Calculated properties

[r²SCAN] CoUSbH2 (P6_3/mmc): unit cell volume = 134.2 Å³, number of formula units Z = 2
[SevenNet-l3i5 (machine-learned potential)] CuSbS2 (R3m): unit cell volume (hexagonal axes, Z = 3) = 279.7 Å³
[BEEF-vdW] AgCuSc (I4mm): unit cell volume = 105.3 Å³, number of atoms in the cell = 6, volume per atom = 17.55 Å³
[r2SCAN+rVV10] FeRuP4 (P2/m): unit cell volume = 81.25 Å³, number of formula units Z = 1
[r²SCAN] Pd2GeSi (Pmn2_1): unit cell volume = 123.6 Å³, number of formula units Z = 2, volume per atom = 15.45 Å³
[PBE+D3] AuHg3O2 (Pmma): unit cell volume (Z = 2) = 232.0 Å³, volume per atom = 19.34 Å³
[r2SCAN+rVV10] RbFrAt2 (R-3m): unit cell volume (hexagonal axes, 12 atoms) = 689.9 Å³
[r²SCAN] ScAcO3 (R-3c): unit cell volume (hexagonal axes, 30 atoms) = 415.8 Å³
[PBEsol] BiSn3Sc8 (I4mm): unit cell volume (Z = 2) = 557.6 Å³
[r²SCAN] Ca6SeS5 (P-62m): unit cell volume (Z = 1) = 286.9 Å³
[r²SCAN] MgLiBO3 (P-1): unit cell volume = 113.9 Å³, number of atoms in the cell = 12
[r2SCAN+U] Ni2MnF6 (P42/mnm): unit cell volume (18 atoms) = 212.0 Å³